Simulation summary

At the GGA-PBEsol level, monoclinic zirconium molybdenum tungsten oxide (ZrMoWO$_8$) in Cm, No. 8 (+1.5% uniaxial strain along [010], other dimensions held) shows a mean nearest-neighbour distance of 1.812 angstrom, a minimum distance from O to its nearest neighbors of 1.760 angstrom and a maximum first-shell O–neighbour separation r$_{max}$ of 1.823 angstrom.
According to HSE, a (101)-oriented tetragonal La$_2$Zr$_2$O$_5$Te$_2$ surface in I4/mmm, No. 139 (8.1 Å film) has a calculated band-gap energy of 1.8 eV.
According to r²SCAN+rVV10, Rb2CePmS4 in P2/m has an electron effective mass m$_n$* (density of states) of 0.76 mₑ, a N$_C$ (300 K) of 1.7e+19 cm⁻³, an energy separation to the next conduction band of the same spin of 0.02 eV, a spin splitting between the conduction band edges of 0.06 eV, a density-of-states mass m$_d$* for holes of 14 mₑ and a VB effective density of states at 300 K of 1.4e+21 cm⁻³.
According to MS2, perovskite KCoF$_3$ (remark: in its own antiferromagnetic order) has a net magnetic moment μ of 0.0 μB/atom.